Calculated properties

compound & space group & case & method & remark & result \\
\hline
trigonal silver(I) dicyanamide & - & shear strain of +4.5% between the [0001] and [11-20] directions & HISS & - & computed band-gap energy 4.97 eV \\
barium metavanadate (BaV₂O₆) & Pbam & at the lattice parameters of BaNb₂O₆ & DFT-HSE06 & without LO-TO splitting & maximum zone-center phonon frequency (no LO-TO splitting) 975 cm^-1 \\
LiZr₂N₃ (lithium zirconium nitride) & Cmcm & - & DFT-HSE06 & - & heat of formation -1.49 eV atom⁻¹ \\
La₂SnS (lanthanum tin sulfide) & R-3m & - & r2SCAN+rVV10 & - & computed band-gap energy 0.00 eV \\
Ce-Cu-Hg compound Ce₂Cu₂Hg & Cmmm & - & DFT-HSE06 & the magnetic order is undecided & net spin moment 0.00 μB/atom \\
RbZn₄As₃ (rubidium zinc arsenide) & P4/mmm & - & DFT-r2SCAN & - & modulus of rigidity (G) 22 GPa; tensile modulus 54.4 GPa \\
InAsSe3 & C2/m & N on Se's site, site 4i at 0.43 0 0.81, in the growth that favours it most & r2SCAN+rVV10 with HSE06 band edges & further charges may be stable & energy of defect formation with the Fermi level at the gap centre 2.61 eV \\
interface of In₀.₇₅Ga₀.₂₅As₀.₅Sb₀.₅ with In₀.₆₈₇₅Ga₀.₃₁₂₅As₀.₁₂₅Sb₀.₈₇₅ (substrate: InAs₀.₆₂₅Sb₀.₃₇₅(001)) & - & - & HSE06 + SOC & - & conduction band offset E_c(In₀.₆₈₇₅Ga₀.₃₁₂₅As₀.₁₂₅Sb₀.₈₇₅) − E_c(In₀.₇₅Ga₀.₂₅As₀.₅Sb₀.₅) 0.276 eV; valence band offset E_v(In₀.₇₅Ga₀.₂₅As₀.₅Sb₀.₅) − E_v(In₀.₆₈₇₅Ga₀.₃₁₂₅As₀.₁₂₅Sb₀.₈₇₅) -0.226 eV; computed band gap of In₀.₇₅Ga₀.₂₅As₀.₅Sb₀.₅ 0.066 eV; computed band gap of In₀.₆₈₇₅Ga₀.₃₁₂₅As₀.₁₂₅Sb₀.₈₇₅ 0.116 eV \\